{"compound": "Zn4SSe2Te", "space_group": "Amm2, #38", "method": "r2SCAN", "frequency of the lowest Γ-point optical mode (negative values denote imaginary frequencies) [cm^-1]": 48.65, "isotropic average of the lattice thermal conductivity tensor at 300 K [W/m-K]": 10.76, "average lattice thermal conductivity of the isotopically pure crystal at 300 K [W/m-K]": 11.18}
{"compound": "La5O2NS4", "space_group": "C2/m, #12", "system": "at T = 600 K", "method": "r2SCAN", "median vg of heat-carrying phonons along the κ_max direction [km/s]": 1.8, "median τph (heat carriers, highest-κ direction) [ps]": 4.1}
{"compound": "CuMoO4-III", "system": "at T = 300 K", "method": "r2SCAN", "median vg (heat carriers, lowest-κ direction) [km/s]": 1.4, "median relaxation time τ of the heat carriers in the most thermally resistive direction [ps]": 9.7}
{"compound": "LuAlO3", "space_group": "Imma, #74", "system": "neutral Li interstitial (Li_i), calculated in a cell of 40 atoms", "method": "optB88-vdW", "theoretical widest band gap in the vicinity of the Fermi level [eV]": 4.293, "theoretical energy of the lowest unoccupied state relative to the highest occupied state [eV]": 0.081}
{"compound": "Rh2IrO6", "space_group": "P42/mnm", "method": "r2SCAN", "⟨μ_spin(Ir)⟩ including induced moments [Bohr magnetons]": 0.40}
{"compound": "Mg3Hf2In3", "space_group": "Pmmm", "method": "r2SCAN", "plasma frequency [eV]": 4.45, "root-mean-square Fermi velocity [×10⁵ m/s]": 6.74, "resistivity–mean free path product (ρλ) [×10⁻¹⁶ Ω m²]": 18.1, "ωp,min [eV]": 4.33, "maximum plasma energy ħω_p [eV]": 4.59, "ρ × λ (best axis) [×10⁻¹⁶ Ω m²]": 15.5}
{"compound": "In2GaI8", "space_group": "C2/m, #12", "method": "r²SCAN+rVV10", "m*h,b [m0]": 2.5, "mh* at 4° from [101] [m0]": 9.9, "mh at 20° to [001] [m0]": 30}
{"compound": "Au(001) on SrMoO4(001) (scheelite structure)", "method": "r²SCAN+rVV10", "remark": "this method failed a lab check: a work of adhesion's change between two substrates", "W_sep [J/m2]": 0.53, "adhesion energy Wad (capped at twice the metal's surface energy) [J/m2]": 0.53, "θc [deg]": 128}
{"compound": "Hf2ZrPt2", "space_group": "P4/mbm, #127", "method": "r2SCAN", "avg. Bader charge (Hf) [e]": 1.64, "avg. Bader charge (Zr) [e]": 1.02, "avg. Bader charge (Pt) [e]": -2.15}
{"compound": "C4H4N8O2", "space_group": "P21/c", "system": "at 1.5 GPa", "method": "PET-OMAD-S+D3(BJ) (machine-learned potential)", "frequency of the lowest Γ-point optical mode (negative values denote imaginary frequencies) [cm^-1]": 58.20}
{"compound": "Ta3WS8", "space_group": "Imm2, #44", "method": "r²SCAN+rVV10", "per-atom electron population of the occupied Ta(5d) states": 3.8, "per-atom electron population of the occupied W(5d) states": 4.8, "per-atom electron population of the occupied S(3p) states": 4.4, "S 3p-band center vs. EF (occupied states) [eV]": -3.34}
{"compound": "Cu2AuBr8", "space_group": "C2/m, #12", "method": "r²SCAN+U+rVV10", "magnitude of the Cu spin magnetic moment with spin-orbit coupling [Bohr magnetons]": 0.26, "net spin magnetisation including spin-orbit coupling [μB per formula unit]": 0.98}
{"compound": "Mn2Ge", "space_group": "P-62m, #189", "method": "r2SCAN", "elastic stiffness C11 [GPa]": 217, "elastic stiffness C12 [GPa]": 65.6, "elastic stiffness C13 [GPa]": 103, "elastic stiffness C33 [GPa]": 141, "elastic stiffness C44 [GPa]": 88.7}
{"compound": "Ba2MgGa", "space_group": "R3m, #160", "method": "r²SCAN+rVV10", "net magnetic moment μ [μB per atom]": 0.00}
{"compound": "HfV on a HfO2 substrate", "method": "r²SCAN with HSE06 band edges", "remark": "a learned potential made the glass; doubtful", "hole Schottky barrier [eV]": 4.247}
{"compound": "ScMoO4", "space_group": "Pbcn", "system": "at 600 K", "method": "r²SCAN+U", "lattice thermal conductivity along the a axis [W/m-K]": 3.3, "κL,b [W/m-K]": 3.8, "lattice thermal conductivity κl in the c direction [W/m-K]": 3.6}
{"compound": "SrLu2O4", "space_group": "Pnma, #62", "method": "r2SCAN", "c-axis hole mass mh,c [m0]": 2.6, "effective hole mass parallel to a [m0]": 2.9, "m*h,b [m0]": 3.3}
{"compound": "Cs2UCl2F4", "space_group": "C2/m, #12", "method": "r²SCAN+U", "μ_U [Bohr magnetons]": 1.63}
{"compound": "CaSc3Zr2N6", "space_group": "C2/m, #12", "method": "r2SCAN", "CIELAB lightness": 53, "a* value": -7, "yellowness (b*)": -10, "C*": 12}
{"compound": "MgZnS2", "space_group": "Pna21, #33", "method": "r2SCAN", "elastic stiffness C11 [GPa]": 105, "elastic stiffness C12 [GPa]": 55.3, "elastic stiffness C13 [GPa]": 44.2, "elastic stiffness C22 [GPa]": 104, "elastic stiffness C23 [GPa]": 46.2, "elastic stiffness C33 [GPa]": 115}
{"compound": "Ac2O2Se", "space_group": "P-3m1", "method": "r2SCAN", "distance to the convex hull [meV atom⁻¹]": 8, "cohesive energy Ec [eV/atom]": 6.41, "calculated density [g/cm3]": 8.10, "formation energy per atom including spin-orbit coupling [eV/atom]": -3.352}
{"compound": "CaGaSi", "space_group": "P-6m2", "method": "r2SCAN", "elastic stiffness C11 [GPa]": 163, "elastic stiffness C12 [GPa]": 60.7, "elastic stiffness C13 [GPa]": 19.3, "elastic stiffness C33 [GPa]": 89.6, "elastic stiffness C44 [GPa]": 39.3}
{"compound": "Na2TlInI4", "space_group": "P2/m, #10", "method": "LDA", "directional harmonic mean hole mass ⟨1/mh*⟩⁻¹ [m0]": 0.636}
{"compound": "tetragonal Ba2YCu3O6", "system": "neutral O vacancy defect (Vac_O), Wyckoff position 4i (0, 0.5, 0.12), O-rich limit", "method": "r2SCAN", "defect formation energy without geometry optimisation [eV]": 3.53, "net magnetic moment change Δμ [Bohr magnetons]": 0.0}